Task: estimate the r²SCAN-L result for BaAl4O7 (space group P63/m).
Answer: conventional cell volume 277.3 Å³ and number of atoms in the cell 24

Q: What does r²SCAN+rVV10 give for TaVC (space group P3m1)?
A: The volume of the unit cell is 36.84 Å³ and the number of formula units Z is 1.

Q: What does DFT-r2SCAN give for YCo3Ti2N4 (space group C2/m)?
A: The unit cell volume is 1774 Å³ and the number of atoms in the cell is 160.

Task: estimate the HISS result for Re3N (space group P-6m2).
Answer: cell volume V 47.63 Å³ and number of atoms in the cell 4

Task: estimate the DFT-r2SCAN result for B4AlP3Sb2 (space group Imm2).
Answer: volume of the unit cell (20 atoms) 314.2 Å³

Task: estimate the DFT-r2SCAN result for Cs2RbKS2 (space group P-4m2).
Answer: volume of the unit cell 248.0 Å³ and number of formula units Z 1

Task: estimate the DFT-PBEsol result for TiRuRhSn (space group F-43m).
Answer: volume of the conventional unit cell 244.2 Å³, number of atoms in the cell 16 and volume per atom 15.26 Å³

Q: What does DFT-r2SCAN give for TaPt2Cu (space group Pmmn)?
A: The cell volume V (8 atoms) is 118.4 Å³ and the volume per atom is 14.80 Å³.